First-principles data

| formula | space group | functional | conventional cell volume [Å³] | number of formula units Z |
|---|---|---|---|---|
| Ta3Nb3C2N4 | Cm, monoclinic | GGA-PBE | 282.8 | 2 |